Computed values

compound; symmetry; case; functional; remark; energy of occupied surface states above the valence band maximum [eV]; mean in-plane tensile surface stress [N/m]
ErZnAsO; P4/nmm; (102) surface, ending in ZnO over As; r2SCAN; 4f levels left out; 0.44; 1.4